At the rVV10 level, P$_{2}$Se$_{3}$ (diphosphorus triselenide) (P$\bar{3}$m1, No. 164) shows a conventional cell volume (Z = 1) of 111.2 Å³ and a volume per atom of 22.25 Å³. According to r²SCAN, CoIrSb$_{2}$O$_{8}$ (P$\bar{1}$, No. 2) has a conventional cell volume of 134.0 Å³ and a number of atoms in the cell of 12. At the GGA-PBEsol level, Mo2RhCu (Pmmm) shows a conventional cell volume (4 atoms) of 55.23 Å³. According to r2SCAN+rVV10, Li2HgSI2 (Cmc21) has a conventional cell volume of 703.4 Å³ and a number of formula units Z of 4. According to HSE, Hf3Nb2C3N2 (I4/mmm) has a conventional cell volume (20 atoms) of 231.5 Å³ and a volume per atom of 11.57 Å³. At the r²SCAN level, Ni$_{2}$Pd$_{2}$Au$_{3}$In$_{2}$ intermetallic (Cm, No. 8) shows a conventional cell volume of 285.9 Å³ and a number of atoms in the cell of 18. According to HISS, the magnesium scandium oxide MgSc$_{2}$O (R$\bar{3}$m, No. 166) has a conventional cell volume (hexagonal axes, Z = 3) of 205.7 Å³ and a volume per atom of 17.14 Å³. According to SevenNet-0 (machine-learned potential), D03 Fe$_{3}$Ga (Fm$\bar{3}$m, No. 225) has a conventional cell volume (Z = 4) of 191.9 Å³. According to r²SCAN, the sodium rhodium osmium oxide NaRh$_{2}$OsO$_{6}$ (C2/m, No. 12) has a conventional cell volume of 266.6 Å³ and a number of formula units Z of 2. According to Stillinger-Weber (force field), Cd$_{5}$SSe$_{4}$ (I$\bar{4}$, No. 82) has a conventional cell volume of 541.8 Å³ and a number of formula units Z of 2. According to r²SCAN, NaCu3Pb5 (P6/mmm) has a conventional cell volume (Z = 1) of 225.3 Å³. According to r2SCAN+rVV10, the magnesium platinum oxide Mg$_{6}$PtO$_{8}$ (Fm$\bar{3}$m, No. 225) has a conventional cell volume (Z = 4) of 599.4 Å³.